Compound, Symmetry, Functional, Result
PtIn3Ga, C2/m, DFT-r2SCAN, interband ε_2 at 0.5 eV 102; interband ε_2 at 0.75 eV 74; interband ε_2 at 1 eV 56; interband ε_2 at 1.25 eV 45; interband ε_2 at 1.5 eV 36; interband ε_2 at 2 eV 26
Li4CuNCl2, Immm, r2SCAN+rVV10, ΔE_f -1.21 eV per atom
AgHfPd2, P4/mmm, HSEsol, density of electronic states g(E) within roughly 0.2 eV on either side of the Fermi level 0.247 states/eV per atom; average band velocity magnitude at E_F 8.291 10⁵ m/s
ordered K1.5Rb0.5AuP, Pm, DFT-PBEsol, Debye temperature Θ_D from the average sound velocity 160.9 K